Simulation summary

Cu2HgGeTe3S (Cm), n-type conduction; HSE06 + SOC; 900 K Seebeck coefficient when doped to 1e+18 carriers per cubic centimeter -127 μV/K; 900 K Seebeck coefficient when doped to 1e+19 carriers per cubic centimeter -215 μV/K; 900 K Seebeck coefficient when doped to 1e+20 carriers per cubic centimeter -119 μV/K
Mg2NiO3 (Immm), -0.5% axial strain in the [100] direction; DFT-HSE06; unit-cell parameter a 2.952 Å; lattice parameter b 4.195 Å; cell parameter along the c axis 8.875 Å; ρ 4.692 g/cm3; average nearest-neighbour interatomic distance 2.087 Å; shortest Mg–neighbor distance in the first coordination shell 2.081 Å
SrPdF4 (I4/mcm), at 300 K; DFT-r2SCAN; phonon frequency below which 50% of the heat is carried 48 1/cm; phonon frequency below which 90% of the heat is carried 120 1/cm
Ba2AgAs (R3m); SOGGA11-X; theoretical smallest direct gap 2.707 eV
LaRuZnGa2 (P4/mmm); DFT-r2SCAN; bulk resistivity times mean free path along the axis where the product is largest 20.7 ×10⁻¹⁶ Ω m²
CuGa4AlTe8(001) surface (P-42m), a half layer of Cu termination above 2 Te; r²SCAN+rVV10; surface energy γ 0.37 J/m2
Y2PbAt2 (R-3m); r²SCAN + SOC; bandgap (r2SCAN, SOC included) 0.00 eV
Zr5C4O (Immm); DFT-r2SCAN; bulk modulus B 224 GPa
C6H15SSb (P31c); r²SCAN+rVV10; number of 3p electrons per sulfur atom in filled states 4.9; S 3p-band center vs. VBM (occupied states) -0.67 eV
zinc-blende GaP (F-43m), Mg on Ga's site next to a vacancy of P; DFT-r2SCAN; ε(+2/0) − Ev 0.01 eV; ε(0/-1) − Ev 1.11 eV; ε(-1/-2) − Ev 1.35 eV; ε(-2/-3) − Ev 1.84 eV
c-In2O3, pair made of a Zn substitutional on In and a Hf substitutional on In; DFT-HSE06; ε(+1/0) − Ev 0.47 eV; Ec − ε(+1/0) 2.13 eV
Fm-3m Al(111) on Pnma P2O5(100); r²SCAN+rVV10 (remark: this method failed a lab check: work of separation); work of separation per unit area 0.152 J/m2
Ag2HgSnSe2S2 (C2); r²SCAN + SOC (remark: The undoped crystal's own electrons and holes change the coefficient by 10 μV/K or more up to 10¹⁸ per cm³ at 300 K, up to 10¹⁹ at 600 K and up to 10²⁰ at 900 K, and the second set's often at heavier doping and lower temperature too. Those values, of which some even have their sign reversed, hang on the gap, and on giving electrons and holes the same relaxation time. r2SCAN usually makes a gap too narrow. HSE06 gives these bands a gap of 0.74 eV); intrinsic thermopower at 300 K -276 μV/K; intrinsic thermopower at 600 K -134 μV/K; intrinsic thermopower at 900 K -94 μV/K
BaS2O7 (P-1), Ba vacancy, site 1h at 0.5 0.5 0.5, in the growth that favours it most; r²SCAN with HSE06 band edges (remark: further charges may be stable; From another starting structure this defect rearranged the whole cell, so a lower form exists, its energies are upper limits, and its levels may be wrong); formation energy at the VBM for charge state -1 3.68 eV; formation energy at the VBM for charge state -2 6.85 eV
C4H4GaI3N2 (P-1), at 4 GPa; rVV10; frequency of the lowest Γ-point optical mode (negative values denote imaginary frequencies) 32.63 1/cm
YAg2ScO4 (P-3m1); DFT-r2SCAN; ΔE_hull 41 meV/atom; atomisation energy per atom 5.61 eV per atom; ρ 5.67 g/cm3
Sc2SbP (R-3m); DFT-r2SCAN; interband ε2 averaged over 800–2500 nm 13
TmAgSn (P6_3mc); r²SCAN + SOC (remark: The undoped crystal's own electrons and holes change the coefficient by 10 μV/K or more up to 10²⁰ per cm³ at 300 K, up to 10²¹ at 600 K and up to 10²¹ at 900 K, and the second set's often at heavier doping and lower temperature too. Those values, of which some even have their sign reversed, hang on the overlap, and on giving electrons and holes the same relaxation time. r2SCAN can close a real gap. In the DFT code and without spin-orbit coupling, HSE06 gives these bands no gap); intrinsic conductivity per unit relaxation time (σ/τ) at T = 300 K 86 ×10¹⁸ per Ω m s; intrinsic conductivity per unit relaxation time (σ/τ) at T = 600 K 86 ×10¹⁸ per Ω m s; intrinsic conductivity per unit relaxation time (σ/τ) at T = 900 K 86 ×10¹⁸ per Ω m s
Na2ZnS2(110) surface (Ibam), Na termination above S; DFT-r2SCAN; surface energy γ 0.51 J/m2
YAgAl4Ge2(11-20) surface (R-3m), 4.2 Å thick; DFT-r2SCAN; surface energy γ 1.03 J/m2
Cd8S3Se5 (P3m1), neutral Se self-interstitial, 48-atom supercell, referenced to the pure elements; DFT (LDA) (remark: doubtful: it includes the strain energy of another functional's geometry); formation energy E_f 1.10 eV
MgPTe3 (C2/m); r²SCAN + SOC (remark: The undoped crystal's own electrons and holes change the coefficient by 10 μV/K or more up to 10¹⁸ per cm³ at 900 K, and the second set's often at heavier doping and lower temperature too. Those values hang on the gap, and on giving electrons and holes the same relaxation time. r2SCAN usually makes a gap too narrow. HSE06 gives these bands a gap of 1.44 eV); intrinsic conductivity per unit relaxation time (σ/τ) at T = 600 K 0.00036 ×10¹⁸ per Ω m s; intrinsic conductivity per unit relaxation time (σ/τ) at T = 900 K 0.019 ×10¹⁸ per Ω m s
Y3AsO6 (R-3); r²SCAN+rVV10 (remark: doubtful: it includes the strain energy of another functional's geometry); formation enthalpy -3.19 eV per atom
RhIrSi (F-43m); DFT-r2SCAN; density of states at the Fermi level with spin-orbit coupling 0.76 per eV per atom; cohesion energy calculated with SO coupling 6.06 eV per atom
Rb3RhCl6 (P-3m1); DFT-PBEsol; volume 33.7 Å^3/atom
Pb4GeSn3 (Cmm2), +1.2% uniaxial strain along [001]; DFT (LDA); electronic DOS in a window of about ±0.2 eV centered on the Fermi energy 0.188 states/eV per atom; strain energy per atom 0.490 meV/atom; stress along the uniaxial loading direction (positive for tension) 0.355 GPa
SrNi6Ga4 (P-6m2); DFT-r2SCAN; lightness (L*) 79; a* coordinate in CIELAB color space -1; colour coordinate b* 8; CIELAB chroma 8
MgCdSTe (R3m), -1% biaxial strain in the (0001) plane; DFT (LDA); theoretical bandgap 0.54 eV
HfPd4Pt3 (Immm); DFT-r2SCAN; theoretical bandgap 0.00 eV
LiNbO3-type ZnSnO3 (R3c), Zn-on-Sn antisite; DFT-HSE06; ε(+1/-1) − Ev 0.90 eV; Ec − ε(+1/-1) 2.25 eV; ε(-1/-2) − Ev 1.00 eV; Ec − ε(-1/-2) 2.14 eV
wurtzite GaN (P63mc), interstitial N next to interstitial N; DFT-HSE06; ε(+2/+1) − Ev 1.79 eV; Ec − ε(+2/+1) 1.41 eV; ε(+1/0) − Ev 2.31 eV; Ec − ε(+1/0) 0.88 eV
NbVSi2As2 (P4mm); DFT-r2SCAN; volume 15.2 Å^3/atom